First-principles data

Mg3Pt2Ge2 (Pbcm)
functional: DFT-r2SCAN
volume of the unit cell: 499.0 Å³
number of formula units Z: 4

KMnO2 (No. 31)
functional: DFT-PBEsol
volume of the conventional unit cell (8 atoms): 104.1 Å³

omega-phase titanium
functional: DFT-PBEsol
volume of the conventional unit cell: 49.41 Å³
number of atoms in the cell: 3

ZnFe7O8 (P2/c)
functional: r2SCAN+U
conventional cell volume (Z = 2): 326.7 Å³